Calculated properties

Q: What does r²SCAN + spin-orbit coupling give for FeCo₃Ir₄ (I4/mmm, #139)?
A: The orbital moments (spins along c, Fe) is 0.077 μB and the orbital moments (spins along a, Fe) is 0.078 μB.